Computed values

## monoclinic In2YSbTe6 in Pm, No. 6
rVV10 results
cell volume V: 343.2 Å³
number of formula units Z: 1

## SrTiO2Se in Pmm2
DFT-PBEsol results
unit cell volume (5 atoms): 86.90 Å³
volume per atom: 17.38 Å³